r2SCAN+U run on MgFeCr4O8 (Cm) finished: average Mg Bader charge = 1.75 e, average Fe Bader charge = 1.44 e, average Cr Bader charge = 1.85 e, average O Bader charge = -1.33 e